Computed values

## Ga2MgTe4 (#82)
AMSET without the carriers' screening of phonons (r2SCAN's bands fitted to HSE06's, with spin-orbit coupling) results
mobility of holes at 600 K by AMSET: 23 cm²/(V s)
peak power factor with holes at 600 K by AMSET: 13.9 μW/(cm K²)
Seebeck coefficient with 10¹⁹ holes per cm³ at 600 K by AMSET: 406 μV/K
peak figure of merit with holes at 600 K for an assumed lattice: 0.58
mobility of holes at 600 K by AMSET along the second-best axis: 22 cm²/(V s)
rate at which polar phonons scatter holes in the pure crystal at 600 K: 96.8 per ps

## BiKCs2 (#194), temperature: 600, bands: hse06, carriers: holes, doping: 19
AMSET without the carriers' screening of phonons (r2SCAN's bands fitted to HSE06's, with spin-orbit coupling) results
mobility of holes at 600 K by AMSET: 1 cm²/(V s)
mobility of holes at 600 K by AMSET along the second-best axis: 0.0 cm²/(V s)
share of polar phonons in the pure crystal's scattering of holes at 600 K: 90 %
rate at which polar phonons scatter holes in the pure crystal at 600 K: 591.1 per ps
mobility with 10¹⁹ holes per cm³ at 600 K by AMSET: 0.0 cm²/(V s)
conductivity with 10¹⁹ holes per cm³ at 600 K by AMSET: 17 S/cm

## AgCu2TaSe4 (P-42m), temperature: 600, bands: hse06, carriers: holes, doping: 19
AMSET without the carriers' screening of phonons (r2SCAN's bands fitted to HSE06's, with spin-orbit coupling) results
mobility of holes at 600 K by AMSET: 50 cm²/(V s)
mobility of holes at 600 K by AMSET along the second-best axis: 38 cm²/(V s)
share of polar phonons in the pure crystal's scattering of holes at 600 K: 87 %
rate at which polar phonons scatter holes in the pure crystal at 600 K: 35.8 per ps
mobility with 10¹⁹ holes per cm³ at 600 K by AMSET: 26 cm²/(V s)
conductivity with 10¹⁹ holes per cm³ at 600 K by AMSET: 41 S/cm

## ZrNF (#14), temperature: 600, carriers: holes, doping: 19
AMSET, without screening, in r2SCAN with spin-orbit coupling results
mobility of holes at 600 K by AMSET: 6 cm²/(V s)
Seebeck coefficient with 10¹⁹ holes per cm³ at 600 K by AMSET: 531 μV/K
peak power factor with holes at 600 K by AMSET: 14.7 μW/(cm K²)

## CuTeSeI (P21/c), temperature: 600, bands: hse06, carriers: holes, doping: 19
AMSET without the carriers' screening of phonons (r2SCAN's bands fitted to HSE06's, with spin-orbit coupling) results
mobility of holes at 600 K by AMSET: 3 cm²/(V s)
mobility of holes at 600 K by AMSET along the second-best axis: 4 cm²/(V s)
share of polar phonons in the pure crystal's scattering of holes at 600 K: 92 %
rate at which polar phonons scatter holes in the pure crystal at 600 K: 229.8 per ps
mobility with 10¹⁹ holes per cm³ at 600 K by AMSET: 3 cm²/(V s)
conductivity with 10¹⁹ holes per cm³ at 600 K by AMSET: 5 S/cm